DFT results

At the r2SCAN+rVV10 shifted to the HSE06 gap level, Nd(NO3)3·6H2O (space group P-1) (remark: 4f levels left out) shows an optical absorption edge at 1 μm⁻¹ (direct transitions only) of 5.87 eV, a theoretical optical absorption onset relative to E_g of 0.51 eV, an optical absorption edge at 10 μm⁻¹ (direct transitions only) of 6.51 eV, a direct contribution to the absorption coefficient at 589 nm of 0.00 per μm and a η_max of an ideal 0.5 μm thick solar cell (direct transitions only) of 0.0 %.